First-principles data

Q: What does rVV10 give for SnGe3TeSe3 (Pm)?
A: The harmonic average of the effective mass of holes over crystal directions is 0.402 m₀, the isotropic shear modulus μ (Hill approximation) is 12.97 GPa, the modulus of elasticity (Hill average) is 33.52 GPa and the Hill-averaged Poisson ratio is 0.292.

Q: What does DFT-r2SCAN give for CrCsBr2Cl (P3121)?
A: The crystal density is 4.39 g cm⁻³, the decomposition energy (negative if stable) is 21 meV atom⁻¹, the cohesive energy per atom is 3.19 eV atom⁻¹ and the total density of states (TDOS) at E_F is 0.18 per eV per atom.

Q: What does r2SCAN, of the electrons alone, at long wavelengths give for Bi2Si3O12B2 (I213)?
A: The refraction index is 1.733 and the linear birefringence is 0.000.

Task: estimate the DFT-PBEsol result for hexagonal niobium diboride.
Answer: B_0 303 GPa